Crystal; Symmetry; Functional; r2SCAN band gap with spin-orbit coupling [eV]
SrLaAuS₃; P2₁/m; r2SCAN with spin–orbit coupling; 0.49
CsLaSnSe₃; P2₁/m; r2SCAN with spin–orbit coupling; 1.23